First-principles data

Formula  Space group  Theory  Magnetization M [μB/atom]
CoB  Pnma  r2SCAN+D3  0.00
RhAgS2  R3m  HSE06 hybrid DFT  0.00